{"compound": "monoclinic Ba2Zn3F10", "space_group": "C2/m", "method": "DFT-r2SCAN", "energy separation between the two highest valence bands [eV]": 0.00}
{"compound": "monoclinic C7H7LiO4", "space_group": "P2_1/c", "system": "Cl dopant on an O site, Wyckoff position 4e at (0.07, 0.14, 0.79), chemical potentials fixed by the host's decomposition products", "method": "r2SCAN+rVV10 with HSE06 band edges", "remark": "further charges may be stable", "charge-state 0 formation energy (E_F at the VB maximum) [eV]": 3.29}
{"compound": "monoclinic Tl2HfSb2O6", "space_group": "C2/m", "method": "r2SCAN+rVV10", "Sb 5s electron count per atom (filled states)": 1.3, "barycentre of the filled part of the Sb 5s band referenced to the valence band edge E_v [eV]": -7.12, "Sb 5p electron count per atom (filled states)": 1.6, "barycentre of the filled part of the Sb 5p band referenced to the valence band edge E_v [eV]": -4.36, "O 2p electron count per atom (filled states)": 5.0, "barycentre of the filled part of the O 2p band referenced to the valence band edge E_v [eV]": -3.43}
{"compound": "hexagonal TiCoGe", "space_group": "P6_3mc", "method": "DFT-r2SCAN", "theoretical energy band gap [eV]": 0.00}
{"compound": "La6MgCo3", "space_group": "Cmc21", "method": "DFT-r2SCAN", "La 5d projected DOS at the Fermi level (states/eV per La atom)": 0.74, "La 4f projected DOS at the Fermi level (states/eV per La atom)": 0.074, "Co 3d projected DOS at the Fermi level (states/eV per Co atom)": 0.49}
{"compound": "hexagonal La3RuAl3Ge2", "space_group": "P-62m", "method": "DFT-r2SCAN", "electric field gradient (EFG) V_zz at germanium nuclei [×10²¹ V/m²]": -11.8, "η of the EFG at Ge": 0.00, "magnitude of the Ge quadrupole coupling constant [MHz]": 55.9, "highest ν_NQR(Ge) [MHz]": 9.31}
{"compound": "bradaczekite (NaCu4(AsO4)3)", "method": "r2SCAN+U", "theoretical energy band gap [eV]": 2.21}
{"compound": "orthorhombic La2Fe2S5", "space_group": "Cmc2_1", "system": "absolute temperature 300 K", "method": "DFT-r2SCAN", "phonon frequency below which 50% of the heat is carried [1/cm]": 42, "phonon frequency below which 90% of the heat is carried [1/cm]": 146}
{"compound": "cubic PbTe2", "space_group": "Pa-3", "system": "free holes", "method": "HSE06 with spin–orbit coupling", "thermopower at room temperature for a doping level of 1e+18 cm⁻³ [μV/K]": 85, "thermopower at room temperature for a doping level of 1e+19 cm⁻³ [μV/K]": 127, "thermopower at room temperature for a doping level of 1e+20 cm⁻³ [μV/K]": 42}
{"compound": "hexagonal lanthanum heptatantalate", "space_group": "P-6c2", "method": "DFT-r2SCAN", "energy separation between the two highest valence bands [eV]": 0.00}
{"compound": "tetragonal FeNi9Cu2", "space_group": "P4/mmm", "method": "DFT-PBEsol", "volume [Å³ per atom]": 10.6}
{"compound": "tetragonal Ba2MgZn3Sn4", "space_group": "P-4m2", "method": "DFT-r2SCAN", "N(E_F) [per eV per atom]": 0.23}
{"compound": "monoclinic barium dititanate", "space_group": "C2/m", "system": "free holes", "method": "HSE06 with spin–orbit coupling", "thermopower at 900 K for a doping level of 1e+18 cm⁻³ [μV/K]": 746, "thermopower at 900 K for a doping level of 1e+19 cm⁻³ [μV/K]": 547, "thermopower at 900 K for a doping level of 1e+20 cm⁻³ [μV/K]": 349, "thermopower at 900 K for a doping level of 1e+21 cm⁻³ [μV/K]": 154}
{"compound": "orthorhombic BaAl2Ge2", "space_group": "Pnma", "system": "(201) face", "method": "DFT-r2SCAN", "surface energy γ [J/m²]": 0.78}
{"compound": "tetragonal copper metaborate", "space_group": "P4_2/mcm", "method": "r2SCAN+U", "maximum on-site magnetic moment [μB]": 0.68, "magnetization [T]": 0.00, "energy advantage of parallel spin alignment over the best alternative arrangement [meV per magnetic atom]": -21.2}
{"compound": "Ba2PtCuAl4", "space_group": "Amm2", "method": "DFT-r2SCAN", "Al 3p electron count per atom (filled states)": 2.6, "centre of gravity of the occupied Al 3p states with respect to the Fermi energy [eV]": -2.73}
{"compound": "monoclinic CrSb(PO4)2", "space_group": "P2_1/m", "method": "r2SCAN+U", "⟨V_Bader⟩(Cr) [Å³]": 8.1, "⟨V_Bader⟩(Sb) [Å³]": 17.4, "⟨V_Bader⟩(P) [Å³]": 2.8, "⟨V_Bader⟩(O) [Å³]": 14.4}
{"compound": "tetragonal Cs2Sc2Sb2S", "space_group": "I4/mmm", "method": "r2SCAN+rVV10", "wavelength of the dip in R(λ) [nm]": 660, "reflectivity at the bottom of the spectral dip [%]": 29}
{"compound": "monoclinic MnFeF4", "space_group": "P2_1/c", "method": "r2SCAN+U", "Mn 3d electron count per atom (filled states)": 5.1, "barycentre of the filled part of the Mn 3d band referenced to the valence band edge E_v [eV]": -2.51, "Fe 3d electron count per atom (filled states)": 6.1, "barycentre of the filled part of the Fe 3d band referenced to the valence band edge E_v [eV]": -3.26, "F 2p electron count per atom (filled states)": 5.7, "barycentre of the filled part of the F 2p band referenced to the valence band edge E_v [eV]": -5.36}
{"compound": "L10 NiPt", "space_group": "P4/mmm", "system": "dilute Sn solute", "method": "DFT-r2SCAN", "remark": "it replaces Ni", "dissolution enthalpy under solute-saturated conditions [eV]": 0.47, "volume change [Å³ per solute atom]": 9.8}
{"compound": "monoclinic Zr2TiNi2Pd2As4", "space_group": "Pm", "method": "DFT-r2SCAN", "electric field gradient (EFG) V_zz at titanium nuclei [×10²¹ V/m²]": 0.72, "η of the EFG at Ti": 0.96, "magnitude of the Ti quadrupole coupling constant [MHz]": 4.28, "highest ν_NQR(Ti) [MHz]": 0.827}
{"compound": "SrTi2Pt2", "space_group": "I4/mmm", "method": "DFT-r2SCAN", "product of resistivity and electron mean free path along the c direction [10⁻¹⁶ Ω m²]": 22.44}
{"compound": "tetragonal PdFeCl4", "space_group": "I-4", "system": "udud magnetic order", "method": "DFT-HSE06", "largest on-site spin moment [μB]": 3.557}
{"compound": "Ag2HgGeTeS3", "space_group": "P1", "method": "r2SCANh", "volume [Å³ per atom]": 25.1}